DFT results

tetragonal In2GeTe in I-42d (compare: mixture) was studied in LDA against the same mixture relaxed again, where its energy above the competing phase assemblage in the local-density approximation equals 40 meV/atom.